LiPb2BiTe4 [P2/m] was studied in r2SCAN+rVV10, where its V_zz at the Li nucleus equals 0.006 ×10²¹ V/m², its Li-site field-gradient asymmetry parameter equals 0.67, its magnitude of the Li quadrupole coupling constant equals 0.0055 MHz, its highest-frequency Li NQR line equals 0.0029 MHz, its V_zz at the Bi nucleus equals -12.4 ×10²¹ V/m² and its Bi-site field-gradient asymmetry parameter equals 0.05.
RaYAgSe3 [Cmcm] was studied in r2SCAN+rVV10, where its V_zz at the Ag nucleus equals -2.23 ×10²¹ V/m², its Ag-site field-gradient asymmetry parameter equals 0.61, its V_zz at the Ra nucleus equals 4.30 ×10²¹ V/m², its Ra-site field-gradient asymmetry parameter equals 0.01, its V_zz at the Y nucleus equals 2.41 ×10²¹ V/m² and its Y-site field-gradient asymmetry parameter equals 0.16.
BaCeTcN4 [P21/m] was studied in r²SCAN, where its V_zz at the Ba nucleus equals -7.92 ×10²¹ V/m², its Ba-site field-gradient asymmetry parameter equals 0.23, its magnitude of the Ba quadrupole coupling constant equals 45.2 MHz, its highest-frequency Ba NQR line equals 22.8 MHz, its V_zz at the Tc nucleus equals -7.03 ×10²¹ V/m² and its Tc-site field-gradient asymmetry parameter equals 0.03.
Within r²SCAN, Am2O5C [Cmcm, #63] is found to have a V_zz at the C nucleus of 2.79 ×10²¹ V/m² and a C-site field-gradient asymmetry parameter of 0.08.
L12 Ni3Mn [Pm-3m, #221] was studied in r²SCAN, where its V_zz at the Mn nucleus equals 0.00 ×10²¹ V/m², its V_zz at the Ni nucleus equals 1.02 ×10²¹ V/m², its Ni-site field-gradient asymmetry parameter equals 0.00, its magnitude of the Ni quadrupole coupling constant equals 4.01 MHz and its highest-frequency Ni NQR line equals 2.01 MHz.
CuMgCr4Se8 [F-43m] was studied in r²SCAN, where its V_zz at the Cu nucleus equals 0.00 ×10²¹ V/m², its V_zz at the Mg nucleus equals 0.00 ×10²¹ V/m², its V_zz at the Cr nucleus equals -0.61 ×10²¹ V/m², its Cr-site field-gradient asymmetry parameter equals 0.00, its magnitude of the Cr quadrupole coupling constant equals 2.21 MHz and its highest-frequency Cr NQR line equals 1.11 MHz.
InBi3S6 [Cmc21, #36] was studied in r2SCAN+rVV10, where its V_zz at the In nucleus equals -8.22 ×10²¹ V/m², its In-site field-gradient asymmetry parameter equals 0.07, its magnitude of the In quadrupole coupling constant equals 153 MHz and its highest-frequency In NQR line equals 25.6 MHz.
AuCrSnS3 [Cmcm] was studied in r²SCAN, where its V_zz at the Cr nucleus equals 4.45 ×10²¹ V/m², its Cr-site field-gradient asymmetry parameter equals 0.25, its magnitude of the Cr quadrupole coupling constant equals 16.1 MHz, its highest-frequency Cr NQR line equals 8.15 MHz, its V_zz at the Sn nucleus equals -15.0 ×10²¹ V/m² and its Sn-site field-gradient asymmetry parameter equals 0.60.
SnVTi2 [Ama2, #40] was studied in r²SCAN, where its V_zz at the V nucleus equals -1.01 ×10²¹ V/m², its V-site field-gradient asymmetry parameter equals 0.88, its magnitude of the V quadrupole coupling constant equals 1.27 MHz, its highest-frequency V NQR line equals 0.250 MHz, its V_zz at the Sn nucleus equals 2.67 ×10²¹ V/m² and its Sn-site field-gradient asymmetry parameter equals 0.05.
Within r²SCAN, Y7SiS5 [Cmcm, #63] is found to have a V_zz at the Si nucleus of -3.04 ×10²¹ V/m² and a Si-site field-gradient asymmetry parameter of 0.88.
Within r2SCAN+rVV10, AgK5Br6 [C2/m, #12] is found to have a V_zz at the Ag nucleus of -1.16 ×10²¹ V/m² and an Ag-site field-gradient asymmetry parameter of 0.11.
Within r²SCAN, Zr2ON2 [Pnma, #62] is found to have a V_zz at the O nucleus of 2.14 ×10²¹ V/m², an O-site field-gradient asymmetry parameter of 0.29, a magnitude of the O quadrupole coupling constant of 1.32 MHz and a highest-frequency O NQR line of 0.390 MHz.
RbCu2F7 [C2/c] was studied in r²SCAN, where its V_zz at the Rb nucleus equals -1.63 ×10²¹ V/m², its Rb-site field-gradient asymmetry parameter equals 0.66, its magnitude of the Rb quadrupole coupling constant equals 5.26 MHz, its highest-frequency Rb NQR line equals 2.82 MHz, its V_zz at the Cu nucleus equals -26.5 ×10²¹ V/m² and its Cu-site field-gradient asymmetry parameter equals 0.02.
GeV4S8 [I-4m2] was studied in r²SCAN, where its V_zz at the Ge nucleus equals 0.29 ×10²¹ V/m², its Ge-site field-gradient asymmetry parameter equals 0.00, its magnitude of the Ge quadrupole coupling constant equals 1.36 MHz, its highest-frequency Ge NQR line equals 0.226 MHz, its V_zz at the V nucleus equals -1.99 ×10²¹ V/m² and its V-site field-gradient asymmetry parameter equals 0.39.
Within r2SCAN+rVV10, ordered Sn0.75Ge0.25Se [Pm, #6] is found to have a V_zz at the Ge nucleus of -7.45 ×10²¹ V/m², a Ge-site field-gradient asymmetry parameter of 0.23, a magnitude of the Ge quadrupole coupling constant of 35.3 MHz and a highest-frequency Ge NQR line of 5.86 MHz.
InCo4Nb [F-43m, #216] was studied in r²SCAN, where its V_zz at the Nb nucleus equals 0.00 ×10²¹ V/m², its V_zz at the Co nucleus equals -4.85 ×10²¹ V/m², its Co-site field-gradient asymmetry parameter equals 0.00, its magnitude of the Co quadrupole coupling constant equals 49.3 MHz, its highest-frequency Co NQR line equals 10.6 MHz and its V_zz at the In nucleus equals 0.00 ×10²¹ V/m².
Ga2ZnPt [Cmcm, #63] was studied in r²SCAN, where its V_zz at the Zn nucleus equals -8.63 ×10²¹ V/m², its Zn-site field-gradient asymmetry parameter equals 0.72, its magnitude of the Zn quadrupole coupling constant equals 25.5 MHz, its highest-frequency Zn NQR line equals 7.05 MHz, its V_zz at the Ga nucleus equals -3.63 ×10²¹ V/m² and its Ga-site field-gradient asymmetry parameter equals 0.40.
Within r2SCAN+rVV10, Cd2Tl5Cl12 [C2/m, #12] is found to have a V_zz at the Cd nucleus of -2.60 ×10²¹ V/m² and a Cd-site field-gradient asymmetry parameter of 0.83.
AlGaCuNb [Pmmm, #47] was studied in r²SCAN, where its V_zz at the Al nucleus equals 3.02 ×10²¹ V/m², its Al-site field-gradient asymmetry parameter equals 0.49, its magnitude of the Al quadrupole coupling constant equals 10.7 MHz and its highest-frequency Al NQR line equals 3.08 MHz.
Within r²SCAN, Ga3Rh4Cr [R-3m, #166] is found to have a V_zz at the Cr nucleus of 2.49 ×10²¹ V/m², a Cr-site field-gradient asymmetry parameter of 0.14, a magnitude of the Cr quadrupole coupling constant of 9.02 MHz and a highest-frequency Cr NQR line of 4.52 MHz.
Within r2SCAN+U, Fe2GdBaO5 [Pmma, #51] is found to have a V_zz at the Ba nucleus of 6.99 ×10²¹ V/m², a Ba-site field-gradient asymmetry parameter of 0.21, a magnitude of the Ba quadrupole coupling constant of 39.9 MHz, a highest-frequency Ba NQR line of 20.1 MHz, a V_zz at the Gd nucleus of 3.91 ×10²¹ V/m² and a Gd-site field-gradient asymmetry parameter of 0.46.
Zn2Cu2Ca3Si4 [Immm, #71] was studied in r²SCAN, where its V_zz at the Cu nucleus equals -0.37 ×10²¹ V/m², its Cu-site field-gradient asymmetry parameter equals 0.13, its magnitude of the Cu quadrupole coupling constant equals 1.99 MHz, its highest-frequency Cu NQR line equals 0.997 MHz, its V_zz at the Zn nucleus equals 9.15 ×10²¹ V/m² and its Zn-site field-gradient asymmetry parameter equals 0.10.
Sc2YAs3 [Immm, #71] was studied in r²SCAN, where its V_zz at the Y nucleus equals -1.97 ×10²¹ V/m², its Y-site field-gradient asymmetry parameter equals 0.08, its V_zz at the Sc nucleus equals 0.74 ×10²¹ V/m², its Sc-site field-gradient asymmetry parameter equals 0.00, its magnitude of the Sc quadrupole coupling constant equals 3.93 MHz and its highest-frequency Sc NQR line equals 0.842 MHz.
Within r2SCAN+U, CuFe3P4O16 [Pm, #6] is found to have a V_zz at the Cu nucleus of -18.7 ×10²¹ V/m², a Cu-site field-gradient asymmetry parameter of 0.51, a magnitude of the Cu quadrupole coupling constant of 99.7 MHz and a highest-frequency Cu NQR line of 52.0 MHz.